Simulation summary

At the HSE level, O(N) (next to 3 Ga and 3 In) in ScInGaN3 [P-3m1] (1 in every 24 substituted) shows a computed max. energy gap near EF of 2.341 eV and a computed energy gap between occupied and unoccupied states of 0.000 eV.
According to rMS-RPBEl, NbPd2 [Immm] (+2.4% biaxial strain in the (001) plane) has a D(E) averaged from about 0.2 eV below to about 0.2 eV above EF of 0.648 states/eV per atom and a mean Fermi speed of 5.164 10⁵ m/s.
According to r2SCAN+rVV10, potassium trithiotellurite [P-3] has a G-modulus of 9 GPa and a Young's modulus of elasticity of 23 GPa.
At the HSE level, InSiTe [R-3m] shows a high-frequency dielectric constant of 9.14, a real part of the refractive index of 3.02, a Δn of 0.224, an electronic zero-frequency reflectivity R(0) of 0.253 and an electronic contribution to the polarizability of 15.6 Å³ per formula unit.
At the r²SCAN level, ScPuSe2 [R-3m] shows an energy width ΔE of the hyperbolic window of 0.00 eV and an interband ε2 averaged over 800–2500 nm of 22.
According to r2SCAN with spin–orbit coupling, Mg3CrRh4 [P4/mmm] has a magnetocrystalline anisotropy coefficient of -0.49 MJ/m³ and a magneto-crystalline anisotropy energy E_MCA of -0.35 meV per magnetic atom.
According to SevenNet-0 (machine-learned potential), YGaO2S [P4mm] has a modulus of rigidity (Hill average) of 41.76 GPa, a Young's modulus (Voigt–Reuss–Hill average) of 108.3 GPa, an elastic tensor component C11 of 168.4 GPa, an elastic tensor component C12 of 76.75 GPa, an elastic tensor component C13 of 49.17 GPa and an elastic tensor component C33 of 126.4 GPa.
At the r²SCAN level, Ba2CaPd9 [R-3m] shows a total magnetic moment per atom of 0.05 Bohr magnetons per atom.